Simulation summary

orthorhombic tungsten molybdenum silicide (W2MoSi6) (C222) by GGA-PBEsol => cell volume V (18 atoms) 239.4 Å³, volume per atom 13.30 Å³